Calculated properties

Crystal, Space group, Functional, Result
Hg3ZnS2Se2, Cmm2, PET-OMat-S+D3(BJ) (machine-learned potential), G_Hill 16.43 GPa; VRH-averaged elastic modulus E 44.75 GPa; Poisson's ratio (Voigt–Reuss–Hill average) 0.362; vL (polycrystal) 3.263 km/s; transverse acoustic velocity vT in polycrystalline form 1.517 km/s; Debye temperature from elastic constants 172.0 K
Cd2ClI2MgSb, Pm, MACE-MPA-0 (machine-learned potential), G_Hill 5.65 GPa; VRH-averaged elastic modulus E 14.62 GPa; Poisson's ratio (Voigt–Reuss–Hill average) 0.295; vL (polycrystal) 2.204 km/s; transverse acoustic velocity vT in polycrystalline form 1.189 km/s; Debye temperature from elastic constants 116.3 K
LiTiRuP, F-43m, PET-OMat-S+D3(BJ) (machine-learned potential), G_Hill 89.21 GPa; VRH-averaged elastic modulus E 229.3 GPa; stiffness matrix element C11 244.8 GPa; stiffness matrix element C12 144.4 GPa; stiffness matrix element C44 131.1 GPa; Poisson's ratio (Voigt–Reuss–Hill average) 0.285
CuSbSe, Pnma, PBEsol, G_Hill 21.31 GPa; VRH-averaged elastic modulus E 57.18 GPa; Poisson's ratio (Voigt–Reuss–Hill average) 0.341; vL (polycrystal) 3.823 km/s; transverse acoustic velocity vT in polycrystalline form 1.877 km/s; Debye temperature from elastic constants 217.0 K
Ba2ZnGe (barium zinc germanide), Fm-3m, SevenNet-0 (machine-learned potential), G_Hill 7.90 GPa; VRH-averaged elastic modulus E 20.99 GPa; stiffness matrix element C11 27.23 GPa; stiffness matrix element C12 17.02 GPa; stiffness matrix element C44 10.58 GPa; Poisson's ratio (Voigt–Reuss–Hill average) 0.329
cubic RbCdCl3, Pm-3m, PBEsol, G_Hill 14.84 GPa; VRH-averaged elastic modulus E 39.09 GPa; stiffness matrix element C11 65.70 GPa; stiffness matrix element C12 20.51 GPa; stiffness matrix element C44 11.13 GPa; Poisson's ratio (Voigt–Reuss–Hill average) 0.317
Se3SnTeZn3, Pm, PET-MAD-S 1.6 (machine-learned potential), G_Hill 15.81 GPa; VRH-averaged elastic modulus E 42.03 GPa; Poisson's ratio (Voigt–Reuss–Hill average) 0.330; vL (polycrystal) 3.412 km/s; transverse acoustic velocity vT in polycrystalline form 1.720 km/s; Debye temperature from elastic constants 192.9 K
intermetallic Mn2Co3Ga, P-3m1, MACE-MPA-0 (machine-learned potential), G_Hill 96.21 GPa; VRH-averaged elastic modulus E 243.2 GPa; stiffness matrix element C11 336.9 GPa; stiffness matrix element C12 107.0 GPa; stiffness matrix element C13 75.42 GPa; stiffness matrix element C33 356.0 GPa